## Hf₂V₃Pt intermetallic (R3̄m)
PBEsol+DMFT results
electronic specific heat coefficient: 14.166 mJ/(mol K²)

## Mg₃RhIn₃ intermetallic (C2/m)
r2SCAN meta-GGA results
E_above_hull: 47 meV atom⁻¹
cohesive energy (E_coh): 2.80 eV/atom
Fermi-level density of states: 0.31 per eV per atom
bare Sommerfeld coefficient: 5.11 mJ/(mol K²)
volumetric mass density: 5.87 g/cc

## pyrochlore Dy₂Tc₂O₇
r2SCAN meta-GGA results
constant-volume heat capacity at 50 K: 35 J/(mol K)
constant-volume heat capacity at 100 K: 90 J/(mol K)
constant-volume heat capacity at 200 K: 170 J/(mol K)
constant-volume heat capacity at 298 K: 212 J/(mol K)
constant-volume heat capacity at 600 K: 255 J/(mol K)
constant-volume heat capacity at 1000 K: 267 J/(mol K)

## Co₃ZnB₂ (cobalt zinc boride) (C2/m)
r2SCAN meta-GGA results
E_above_hull: 43 meV atom⁻¹
cohesive energy (E_coh): 4.84 eV/atom
Fermi-level density of states: 0.33 per eV per atom
bare Sommerfeld coefficient: 4.62 mJ/(mol K²)
volumetric mass density: 8.02 g/cc